DFT (r2SCAN) predicts that the 193Ir Mössbauer effect in Ir<sub>4</sub>YLa [F-43m, no. 216] has an Ir isomer shift δ (vs. Ir metal) of 1.05 mm/s. DFT (r2SCAN) gives the 193Ir Mössbauer effect in IrRhNb<sub>2</sub> [P4/mmm, no. 123] an Ir isomer shift δ (vs. Ir metal) of 1.39 mm/s. DFT (r2SCAN) gives the 193Ir Mössbauer spectrum of Sr2CaIr [Pnma] an Ir isomer shift δ (vs. Ir metal) of 2.14 mm/s. DFT (r2SCAN) predicts that the 193Ir Mössbauer spectrum of NdIrGe2 [Immm] has an Ir isomer shift δ (vs. Ir metal) of 0.09 mm/s. DFT (r2SCAN) gives the 193Ir Mössbauer effect in Ir<sub>2</sub>NiTa [P4/mmm, no. 123] an Ir isomer shift δ (vs. Ir metal) of 0.71 mm/s. DFT (r2SCAN) predicts that the 193Ir Mössbauer spectrum of Ti2IrPdCu2In2 [P-4m2] has an Ir isomer shift δ (vs. Ir metal) of 0.83 mm/s. DFT (r2SCAN) predicts that the 193Ir Mössbauer spectrum of TiMnIrAl [I-4m2] has an Ir isomer shift δ (vs. Ir metal) of 0.99 mm/s. DFT (r2SCAN) gives the 193Ir Mössbauer effect in ZnIr<sub>2</sub>Zr<sub>2</sub> [Immm, no. 71] an Ir isomer shift δ (vs. Ir metal) of 1.49 mm/s. DFT (r2SCAN) gives the 193Ir Mössbauer spectrum of Mg5Ir2Cu [Pbam] an Ir isomer shift δ (vs. Ir metal) of 0.26 mm/s.